Computed values

| Formula | Symmetry | System | Method | Remark | r2SCAN+U direction-averaged lattice thermal conductivity κ_L at 300 K [W m-1 K-1] | κ_lat along the lowest-conductivity axis (T = 300 K, BTE, r²SCAN+U) [W m-1 K-1] | κ_lat anisotropy ratio (max/min) at 300 K from BTE calculations using r2SCAN with a Hubbard U correction |
|---|---|---|---|---|---|---|---|
| CaMn2SnO6 | #4 | temperature: 300 | Boltzmann equation in r²SCAN+U | without scattering by spins | 4.09 | 3.94 | 1.08 |